{"compound": "KTl₂Sc₃F₁₂", "space_group": "R3̄m", "method": "r2SCAN", "E_hull [meV atom⁻¹]": 16, "cohesive energy [eV per atom]": 5.16, "mass per unit volume [g/cm³]": 4.31, "E_form (SOC) [eV per atom]": -3.602}
{"compound": "Cd4La3CePd8", "space_group": "R-3m", "method": "MS-B86bl", "enthalpy of formation [eV per atom]": -0.64}
{"compound": "Ti₃Ag₃S₈", "space_group": "R3̄m", "method": "PET-MAD-S 1.6 (machine-learned potential)", "Voigt–Reuss–Hill shear modulus [GPa]": 12.65, "E_VRH [GPa]": 35.95, "elastic tensor component C11 [GPa]": 109.2, "elastic tensor component C12 [GPa]": 55.26, "elastic tensor component C13 [GPa]": 61.24, "elastic tensor component C33 [GPa]": 105.3}
{"compound": "SrAlGe", "space_group": "P-6m2", "method": "r2SCAN", "% change in a per 1% change in cell volume": 0.23, "Δc/c_0 in percent at a ΔV/V_0 of 1%": 0.55}
{"compound": "Ta5Ru6In", "space_group": "P2/m", "method": "r2SCAN", "mean ε2 over 800–2500 nm (interband only, no Drude term)": 34}
{"compound": "C₈H₁₆N₂O₁₂Se₂V₂", "space_group": "P1̄", "method": "r2SCAN+rVV10", "energy offset ΔE to the next same-spin valence band [eV]": 0.08}
{"compound": "Ca3Ag2F8", "space_group": "P2/m", "system": "(001) surface, 9.6 Å film", "method": "HSE03+SOC", "calculated bandgap energy [eV]": 4.14}
{"compound": "TlNiAlF₆", "space_group": "P312", "system": "+3.6% biaxial strain in the (0001) plane, other dimensions held", "method": "PBEsol", "remark": "doubtful", "effective mass of electrons [m_0]": 5.35}
{"compound": "RbMg(CO₃)F(101̄0) surface", "space_group": "P6̄2m", "system": "outermost layer O, subsurface Rb", "method": "r2SCAN", "filled surface-state level above E_v [eV]": 0.83, "lowest empty surface level below the bottom of the conduction band [eV]": 0.48, "isotropic part of the surface stress tensor (positive for tension) [N/m]": 0.6}
{"compound": "FeAs₂ (101) on Ge (110)", "method": "r2SCAN+rVV10", "work of separation W_sep [J/m2]": 2.00, "shortest film–substrate distance [Å]": 2.41, "interfacial dipole [eV]": 0.07}
{"compound": "LaAg8Ga4", "space_group": "I4/mmm", "method": "r2SCAN", "unsigned quadrupole coupling constant (QCC) of Ga [MHz]": 12.9, "maximum gallium nuclear quadrupole resonance (NQR) frequency [MHz]": 6.46}
{"compound": "BiIn₂IrO₈", "space_group": "Cmmm", "method": "r2SCAN shifted to the HSE06 gap", "static index of refraction (electronic only)": 2.53, "optical permittivity ε_opt": 6.42, "real part of the complex refractive index at 589 nm": 2.98, "birefringence in the long-wavelength limit": 0.578, "Δn at 589 nm": 0.900, "energy at which direct absorption first reaches 1 per micrometre [eV]": 2.30}
{"compound": "zinc-blende AlAs", "space_group": "F-43m", "system": "Al vacancy", "method": "HSE06", "remark": "v_Al(+1) can rearrange into a lower defect; v_Al can rearrange into a lower defect", "donor level (0/+) above E_v [eV]": 0.08, "donor level (0/+) below E_c [eV]": 2.01}
{"compound": "18H-SiC", "space_group": "P3m1", "method": "HSE06", "calculated direct gap E_g^dir [eV]": 4.12, "calculated E_g (with SOC) [eV]": 2.89, "measured": "SiC (cubic, F-43m): smallest direct gap 6.0 eV (300 K); SiC (phase not stated): band gap 3.23 eV (one of several polytypes)"}
{"compound": "Ba₄SbTe₂I", "space_group": "I4/mmm", "method": "PET-MAD-S 1.6+D3(BJ) (machine-learned potential)", "enthalpy of formation [eV per atom]": -1.98}
{"compound": "Ni₄TiGeO₈", "space_group": "F4̄3m", "system": "at 300 K", "method": "r2SCAN+U", "κ_lat [W m⁻¹ K⁻¹]": 26, "lattice contribution to thermal conductivity in the isotopically pure limit [W m⁻¹ K⁻¹]": 27, "lattice thermal conductivity at a grain size of 100 nm [W m⁻¹ K⁻¹]": 12, "thermal diffusivity of the lattice [mm²/s]": 8.6, "ρc_v [MJ/(m³ K)]": 3.06, "heat-capacity-weighted mean anharmonic linewidth relative to frequency (%)": 1.1}